compound  space group  functional  result
BaNi  P63/mmc  DFT-r2SCAN  volume of the unit cell (8 atoms) 262.7 Å³; volume per atom 32.84 Å³
monoclinic GaSb  C2/m  DFT-r2SCAN  volume of the unit cell (8 atoms) 232.6 Å³